Compound & Space group & System & Theory & Remark & Result & experiment \\
\hline
orthorhombic ZnNiY₃ & Fmmm & - & DFT-r2SCAN & - & convex hull distance ΔE_hull 67 meV/atom; cohesive energy of the solid 3.94 eV per atom; density of states at the Fermi level 0.78 per eV per atom; γ_bare 9.20 mJ/(mol K²); ρ 5.59 g/cc & - \\
orthorhombic Co₂Sc₃Si₇ & Cmmm & - & DFT-r2SCAN & - & convex hull distance ΔE_hull 55 meV/atom; cohesive energy of the solid 5.10 eV per atom; density of states at the Fermi level 0.49 per eV per atom; γ_bare 13.9 mJ/(mol K²); ρ 4.19 g/cc & - \\
hexagonal Zn₄Cu₂Ba₃ & P-6m2 & - & DFT-r2SCAN & - & convex hull distance ΔE_hull 52 meV/atom; cohesive energy of the solid 2.33 eV per atom; density of states at the Fermi level 0.55 per eV per atom; γ_bare 11.61 mJ/(mol K²); ρ 5.47 g/cc & - \\
monoclinic PtPd₈As₂ & C2/m & - & DFT-r2SCAN & - & convex hull distance ΔE_hull 52 meV/atom; cohesive energy of the solid 4.25 eV per atom; density of states at the Fermi level 0.59 per eV per atom; γ_bare 15.4 mJ/(mol K²); ρ 11.81 g/cc; formation energy E_f calculated with spin–orbit coupling (SOC) -0.230 eV per atom & - \\
rhombohedral Mg₁₇Ca₂ & R-3m & - & DFT-r2SCAN & - & convex hull distance ΔE_hull 14 meV/atom; cohesive energy of the solid 1.78 eV per atom; density of states at the Fermi level 0.44 per eV per atom; γ_bare 19.8 mJ/(mol K²); ρ 1.73 g/cc & - \\
tetragonal Fe₂YGeP & I4mm & +1.2% uniaxial deformation along [110] & PBEsol+DMFT & - & linear specific heat coefficient γ 7.745 mJ/(mol K²) & - \\
trigonal Mo₂Ag₆O₇ClF₃ & P3m1 & - & DFT-r2SCAN & - & phonon entropy Sph(50 K) 114 J/(mol K); phonon entropy Sph(100 K) 256 J/(mol K); phonon entropy Sph(200 K) 471 J/(mol K); phonon entropy Sph(298 K) 623 J/(mol K); phonon entropy Sph(600 K) 923 J/(mol K); phonon entropy Sph(1000 K) 1159 J/(mol K) & - \\
orthorhombic Bi₂SnPt₃ & Cmcm & - & DFT-r2SCAN & - & convex hull distance ΔE_hull 16 meV/atom; cohesive energy of the solid 4.52 eV per atom; density of states at the Fermi level 0.42 per eV per atom; γ_bare 5.88 mJ/(mol K²); ρ 14.02 g/cc; formation energy E_f calculated with spin–orbit coupling (SOC) -0.278 eV per atom & - \\
CaGaSn2 & I4/mmm & - & DFT-r2SCAN & - & convex hull distance ΔE_hull 128 meV/atom; cohesive energy of the solid 3.18 eV per atom; density of states at the Fermi level 0.43 per eV per atom; γ_bare 4.04 mJ/(mol K²); ρ 5.84 g/cc; formation energy E_f calculated with spin–orbit coupling (SOC) -0.318 eV per atom & - \\
trigonal Re₂Hf₃Li & P-3m1 & - & r2SCAN, harmonic, at constant volume & - & harmonic heat capacity at 298 K by r2SCAN 139.2 J/(mol K) & - \\
CF-type Al₂CaO₄ & - & - & first-order quasi-harmonic phonons in HSE06 (with r2SCAN's k-mesh correction) & - & KR (300 K, HSE06) 193.6 GPa; linear expansion coefficient α averaged over 300–1000 K with the HSE06 hybrid functional 10.23 10⁻⁶/K; coefficient of linear thermal expansion αL at room temperature, averaged over directions (HSE06 hybrid functional) 8.3 10⁻⁶/K; HSE06-calculated mean Grüneisen constant at room temperature 1.59; constant-pressure heat capacity Cp at room temperature (HSE06) 123.9 J/(mol K); HSE06 thermal pressure coefficient at room temperature 4.87 MPa/K & Al2CaO4 (P21/c): linear thermal expansion coefficient = 6.5 10⁻⁶/K (273 to 1073 K), heat capacity = 120.6 J/(mol K) (298 K) \\
amorphous Al62Si21B17 oxynitride with 47% N & - & - & r2SCAN+rVV10 & a learned potential made the glass & S_vib(300 K) 1.41 k_B per atom; zero-point energy (ZPE) 104 meV/atom & - \\
hexagonal Pt₃Gd₇ & P6₃mc & - & DFT-r2SCAN & - & convex hull distance ΔE_hull 0.0 meV/atom; cohesive energy of the solid 5.37 eV per atom; density of states at the Fermi level 0.61 per eV per atom; γ_bare 14.4 mJ/(mol K²); ρ 10.16 g/cc; formation energy E_f calculated with spin–orbit coupling (SOC) -0.842 eV per atom & - \\
Co2Al2Ge & C2/m & - & PBEsol+DMFT & - & linear specific heat coefficient γ 9.115 mJ/(mol K²) & - \\
tetragonal SnCa₂SrN & P4/mmm & - & r2SCAN+rVV10 & - & convex hull distance ΔE_hull 27 meV/atom; cohesive energy of the solid 3.84 eV per atom; density of states at the Fermi level 0.60 per eV per atom; γ_bare 7.10 mJ/(mol K²); ρ 4.02 g/cc; formation energy E_f calculated with spin–orbit coupling (SOC) -0.918 eV per atom & - \\
tetragonal ZnIr₂Zr & P4/mmm & - & DFT-r2SCAN & - & convex hull distance ΔE_hull 37 meV/atom; cohesive energy of the solid 6.05 eV per atom; density of states at the Fermi level 0.40 per eV per atom; γ_bare 3.76 mJ/(mol K²); ρ 14.31 g/cc; formation energy E_f calculated with spin–orbit coupling (SOC) -0.681 eV per atom & - \\
tetragonal CuSr₂TeO₆ & I4/m & - & DFT-r2SCAN & - & phonon entropy Sph(50 K) 16 J/(mol K); phonon entropy Sph(100 K) 62 J/(mol K); phonon entropy Sph(200 K) 153 J/(mol K); phonon entropy Sph(298 K) 226 J/(mol K); phonon entropy Sph(600 K) 380 J/(mol K); phonon entropy Sph(1000 K) 502 J/(mol K) & - \\
hexagonal Ga₃Y₁₀Te₃ & P-62m & - & DFT-r2SCAN & - & convex hull distance ΔE_hull 36 meV/atom; cohesive energy of the solid 4.42 eV per atom; density of states at the Fermi level 0.59 per eV per atom; γ_bare 22.1 mJ/(mol K²); ρ 5.75 g/cc; formation energy E_f calculated with spin–orbit coupling (SOC) -0.883 eV per atom & - \\
tetragonal Mn₃Nb₂Ti & P4/mmm & - & PBEsol+DMFT & - & linear specific heat coefficient γ 20.814 mJ/(mol K²) & - \\
Sn2WMoSe8 & P3m1 & - & PBEsol+DMFT & - & linear specific heat coefficient γ 5.62 mJ/(mol K²) & - \\
hexagonal In₃Ir₂RhMg₃ & P-62m & - & DFT-r2SCAN & - & convex hull distance ΔE_hull 81 meV/atom; cohesive energy of the solid 3.92 eV per atom; density of states at the Fermi level 0.37 per eV per atom; γ_bare 7.92 mJ/(mol K²); ρ 9.42 g/cc; formation energy E_f calculated with spin–orbit coupling (SOC) -0.355 eV per atom & - \\
MgHf & P4/nmm & - & DFT-r2SCAN & - & convex hull distance ΔE_hull 0.0 meV/atom; cohesive energy of the solid 4.04 eV per atom; density of states at the Fermi level 0.38 per eV per atom; γ_bare 1.78 mJ/(mol K²); ρ 7.49 g/cc; formation energy E_f calculated with spin–orbit coupling (SOC) -0.005 eV per atom & - \\
triclinic V₄RhCr₃Ca₈O₂₄ & P-1 & - & a learned potential, harmonic, on a structure that the potential relaxed and DFT didn't & - & upper-to-lower edge frequency ratio of the lowest phonon band gap (machine-learning potential, 1 if no gap) 1; zero-point vibrational energy (ZPVE) from a machine-learning interatomic potential 67.0 meV/atom; vibrational contribution to the entropy at T = 298 K (ML potential) 712 J/(mol K) & - \\
amorphous Ta44Hf32Y24 oxide & - & - & r2SCAN+rVV10 & a learned potential made the glass & S_vib(300 K) 2.47 k_B per atom; zero-point energy (ZPE) 68.1 meV/atom & - \\